[HSE12s+SOC] Ru2SnY3 (P4/mmm): cell volume = 129.7 Å³, number of atoms in the cell = 6
[PBE+D3] As2CdMg2 (P-4m2): conventional cell volume (5 atoms) = 109.5 Å³